First-principles data

Q: What does r2SCAN give for LiGd(CO3)2 (space group C2/c)?
A: The magnitude of C_Q(Gd) is 235 MHz, the highest nuclear quadrupole resonance frequency of gadolinium is 133 MHz, the electric field gradient (EFG) V_zz at carbon nuclei is 3.07 ×10²¹ V/m² and the electric field gradient asymmetry η at the carbon nucleus is 0.04.

Q: What does r2SCAN give for the BaCuLaS₃ (0 0 1) surface (space group Pnma) (outermost layer Ba, subsurface S, from the bulk band edges)?
A: The conduction band minimum below the vacuum level is 1.5 eV.

Task: estimate the r2SCAN+rVV10 result for LaIn3Bi2 (space group C2/c).
Answer: DOS at the Fermi level 0.49 per eV per atom

Q: What does r2SCAN give for Al₃FeIr₂ (space group P4/mmm) (remark: metallic, and in good metals electrons carry most of the heat)?
A: The B/G is 1.61, the P-wave velocity V_P is 6.15 km/s, the transverse acoustic velocity is 3.59 km/s, the average speed of sound is 3.98 km/s, the θ_Debye is 507 K and the minimum lattice thermal conductivity is 1.4 W m-1 K-1.